{"compound": "AgNO3", "space_group": "R3c", "method": "DFT-r2SCAN", "energy above the ground-state hull [meV per atom]": 0.0, "E_coh per atom [eV/atom]": 3.53, "volumetric mass density [g/cc]": 4.49, "measured": "AgNO3 (Pbca): density 4.35 g/cm³ (298 K)"}
{"compound": "CsPuCl4", "space_group": "P21/c", "method": "r²SCAN+rVV10", "energy above the ground-state hull [meV per atom]": 50, "E_coh per atom [eV/atom]": 4.05, "volumetric mass density [g/cc]": 4.31, "formation energy E_f calculated with spin–orbit coupling (SOC) [eV/atom]": -2.413}